Calculated properties

With SOGGA, we obtain for Ti4Mn4Co4SnGe3 (space group P-43m) a TiMnCoGe–TiMnCoSn mixing energy (F-43m endmembers as reference) of 14.94 meV per atom.